Computed values

Task: estimate the hybrid DFT (HSE06) result for a chemically disordered alloy of Cd0.125Zn0.875GeAs2 (I-42d).
Answer: gap from the valence-band maximum to the conduction-band edge at zone-boundary k = (0.5, 0.5, 0) 1.31 eV

Q: What does hybrid DFT (HSE06) give for a random alloy of ZrTe1.481S0.519 (P-3m1)?
A: The energy gap E_g from the VBM to the CB valley at k ≈ (0, 0.35, 0.33) is 0.32 eV.